Calculated properties

PET-OMAD-S (machine-learned potential) predicts that AlBN₂ in Pmc2₁ has a lowest optical phonon frequency at Γ (imaginary shown as negative) of 245.2 cm-1, a coefficient of linear expansion at 300 K averaged over the three principal axes of 3.390 ×10⁻⁶ K⁻¹, a Grüneisen coefficient at a temperature of 300 K of 0.994, a CP(T = 300 K) of 51.84 J/(mol K) and an entropy at 298.15 K of 31.072 J/(mol K). PET-OMAD-S (machine-learned potential) predicts that Ge₂HfO₈Sn in Cmmm has a lowest optical phonon frequency at Γ (imaginary shown as negative) of 86.46 cm-1, a coefficient of linear expansion at 300 K averaged over the three principal axes of 4.396 ×10⁻⁶ K⁻¹, a Grüneisen coefficient at a temperature of 300 K of 0.982, a CP(T = 300 K) of 223.8 J/(mol K) and an entropy at 298.15 K of 208.8 J/(mol K). PBEsol predicts that ScAsO4 in P21/c has a lowest optical phonon frequency at Γ (imaginary shown as negative) of 104.2 cm-1, a ⟨ε∞⟩ of 4.996, a coefficient of linear expansion at 300 K averaged over the three principal axes of 3.585 ×10⁻⁶ K⁻¹, a Grüneisen coefficient at a temperature of 300 K of 0.720, a CP(T = 300 K) of 108.42 J/(mol K) and an entropy at 298.15 K of 95.58 J/(mol K). r2SCAN predicts that Ir₂Ni in P3̄m1 has a lowest optical phonon frequency at Γ (imaginary shown as negative) of 94.20 cm-1, a coefficient of linear expansion at 300 K averaged over the three principal axes of 7.337 ×10⁻⁶ K⁻¹, an α⊥c(300 K) of 7.053 ×10⁻⁶ K⁻¹, a linear thermal expansivity along c at 300 K of 7.906 ×10⁻⁶ K⁻¹, a Grüneisen coefficient at a temperature of 300 K of 2.316 and a CP(T = 300 K) of 74.64 J/(mol K). PBEsol predicts that NiSi₄Zr in R3̄m has a lowest optical phonon frequency at Γ (imaginary shown as negative) of 130.9 cm-1, a coefficient of linear expansion at 300 K averaged over the three principal axes of 8.214 ×10⁻⁶ K⁻¹, an α⊥c(300 K) of 7.597 ×10⁻⁶ K⁻¹, a linear thermal expansivity along c at 300 K of 9.449 ×10⁻⁶ K⁻¹, a Grüneisen coefficient at a temperature of 300 K of 1.490 and a CP(T = 300 K) of 131.28 J/(mol K). PET-OMAD-S (machine-learned potential) predicts that Al₄As₂PSb in R3m has a lowest optical phonon frequency at Γ (imaginary shown as negative) of 47.28 cm-1, a coefficient of linear expansion at 300 K averaged over the three principal axes of 4.752 ×10⁻⁶ K⁻¹, a Grüneisen coefficient at a temperature of 300 K of 0.601, a CP(T = 300 K) of 176.80 J/(mol K) and an entropy at 298.15 K of 221.52 J/(mol K). PBEsol gives CNbZr in R3m a lowest optical phonon frequency at Γ (imaginary shown as negative) of 180.5 cm-1, a coefficient of linear expansion at 300 K averaged over the three principal axes of 4.720 ×10⁻⁶ K⁻¹, a Grüneisen coefficient at a temperature of 300 K of 1.082, a CP(T = 300 K) of 61.62 J/(mol K) and an entropy at 298.15 K of 67.35 J/(mol K). r2SCAN gives alpha-cadmium sulfate (CdSO4) (at 2 GPa) a lowest optical phonon frequency at Γ (imaginary shown as negative) of 64.80 cm-1, a coefficient of linear expansion at 300 K averaged over the three principal axes of 9.913 ×10⁻⁶ K⁻¹, a Grüneisen coefficient at a temperature of 300 K of 1.084, a CP(T = 300 K) of 100.68 J/(mol K) and an entropy at 298.15 K of 120.42 J/(mol K). In the lab, CdSO4 (orthorhombic, Pmn21) at ambient pressure shows a heat capacity of 99.6 J/(mol K) and a standard entropy of 123 J/(mol K) (298 K).